{"formula": "Na₂Sr₂Si₅O₁₃", "sg": "P1̄", "xc": "r²SCAN", "total spin moment [μB per formula unit]": 0.00}
{"formula": "Cu2MnSn3S8", "sg": "R-3m", "xc": "r²SCAN", "total spin moment [μB per formula unit]": 0.00}
{"formula": "AlNb₂O₂(PO₄)₃", "sg": "P1", "xc": "r²SCAN", "total spin moment [μB per formula unit]": 0.00}
{"formula": "CaNi₃Ga₂", "sg": "P6/mmm", "xc": "r2SCAN+rVV10", "total spin moment [μB per formula unit]": 0.00}
{"formula": "CuCrS₂", "sg": "R3m", "xc": "PBE0", "total spin moment [μB per formula unit]": 0.00}
{"formula": "Hf₉Ti₁₁Si₁₂", "sg": "P6̄2m", "xc": "r²SCAN", "total spin moment [μB per formula unit]": 0.16}
{"formula": "V2SiO4", "sg": "Imma", "xc": "r²SCAN", "total spin moment [μB per formula unit]": 0.00}
{"formula": "Ca₃V₂O₇", "sg": "Cmc2₁", "xc": "HSE06", "remark": "the magnetic order is undecided", "total spin moment [μB per formula unit]": 2.00}
{"formula": "BaLaCoO₄", "sg": "P2₁2₁2₁", "xc": "r2SCAN+U", "total spin moment [μB per formula unit]": 0.00}
{"formula": "MnRuBr5", "sg": "Cm", "xc": "r²SCAN", "total spin moment [μB per formula unit]": 0.00}
{"formula": "HgAs₂", "sg": "P3̄m1", "xc": "r²SCAN", "total spin moment [μB per formula unit]": 0.00}
{"formula": "DyMgPd", "sg": "P6̄2m", "xc": "r²SCAN", "remark": "4f moments left out", "total spin moment [μB per formula unit]": 0.00}
{"formula": "10H-SiC", "sg": "P3m1", "xc": "r²SCAN", "total spin moment [μB per formula unit]": 0.00}
{"formula": "ZrPt₄Al", "sg": "I4/mmm", "xc": "r²SCAN", "total spin moment [μB per formula unit]": 0.00}
{"formula": "TlFeCl₃", "sg": "C2/c", "xc": "r2SCAN+U+rVV10", "total spin moment [μB per formula unit]": 0.00}
{"formula": "RbAmO₂F₂", "sg": "R3̄m", "xc": "HSE06", "remark": "another spin order may be lower", "total spin moment [μB per formula unit]": 4.00}